First-principles data

PBEsol gives Sc2Te3 in I41md a calculated E_gap of 1.39 eV.
r²SCAN+rVV10 predicts that Nb3Te (110) deposited on MgO (100) has a minimum interfacial distance of 2.11 Å and an interfacial dipole energy of 1.53 eV.
r²SCAN predicts that Ba4CaCu3O9 in Pm-3n has a F_vib(50 K) of 47 meV/atom, a F_vib(100 K) of 44 meV/atom, a F_vib(200 K) of 30 meV/atom, a F_vib(298 K) of 6 meV/atom, a F_vib(600 K) of -106 meV/atom and a F_vib(1000 K) of -313 meV/atom.
HSE06 + spin-orbit coupling predicts that electrons in the conduction band of YBS3 in P2_1/c has a maximum PF/τ at 300 K with a Seebeck coefficient of at least 100 μV/K in magnitude of 11 ×10¹⁰ W/(m K² s).
r²SCAN predicts that Ba5Y2Al2ZrO13 in P63/mmc has a 4d-projected electron count per Zr site in the occupied bands of 1.9, a mean energy of the filled zirconium 4d states measured from the valence band edge of -2.43 eV, a 2p-projected electron count per O site in the occupied bands of 5.2 and a mean energy of the filled oxygen 2p states measured from the valence band edge of -1.54 eV.
r²SCAN gives copper selenate (CuSeO4) in P-1 a magnetization M of 0.00 μB per atom.
r²SCAN predicts that La2Pt6SnB in R-3m has a Pt–B nearest-neighbor distance of 2.10 Å, a Pt–Sn nearest-neighbor distance of 2.68 Å and a La–Pt nearest-neighbor distance of 3.06 Å.
r²SCAN predicts that Sr3CdIrO6 in R-3c (at 600 K) has a cubic anharmonic force as a percentage of the harmonic force at classical thermal displacements of 22, a percent of heat-carrying phonon scattering due to four-phonon processes of 9 and a percent of lattice heat conduction due to interband phonon tunneling of 23.